NpHTeI (space group No. 160) by r2SCAN+rVV10 => calculated E_g 0.0 eV
Zr2Ta2SiGe (space group No. 74) by DFT-r2SCAN => mean Si–neighbor distance (9 nearest neighbors) 2.779 Å
LaY6Pd3 (space group No. 36) by DFT-r2SCAN => La 5d orbital occupancy per atom 2.4, occupied La 5d band center relative to the Fermi level -1.40 eV, La 4f orbital occupancy per atom 0.1, occupied La 4f band center relative to the Fermi level -1.48 eV, Y 4d orbital occupancy per atom 1.9, occupied Y 4d band center relative to the Fermi level -1.55 eV
NdRhSi3 (space group No. 107) by DFT-r2SCAN => TCR at 300 K 0.38 % per K, specific electrical resistance at 77 K 3.8 μΩ·cm, resistivity of a 8 nm nanowire along the most favorable of the three axes at 300 K 45 μΩ·cm, current-weighted electron mean free path at 300 K 6.5 nm, transport relaxation time τ_tr (Drude model, 300 K) 8.7 fs, electron thermal conductivity k_e at 300 K (WF law) 25 W m⁻¹ K⁻¹
amorphous SrTiO3, Zr on Ti's site, mean over sites by DFT-HSE06 (remark: this method missed its lab check; a learned potential made the glass; only 1 of 6 sites gave a value) => vertical CTL (0 → +1) vs. VBM -0.38 eV, E_CBM − ε_vert(0→+1) 5.01 eV
AgInSe (space group No. 63), cell parameters taken from KInSe by BEEF-vdW => density of states N(E) averaged over approximately E_F ± 0.2 eV 0.132 states/eV per atom
NaSi3As3 (space group No. 55) by DFT-r2SCAN => shortest Si–Si distance 2.32 Å, closest Si–As contact distance 2.34 Å, closest Na–Si contact distance 3.26 Å
(110) CoSbTe surface (space group No. 31), spin polarisation off by DFT-r2SCAN => surface energy per unit area 0.7 J/m^2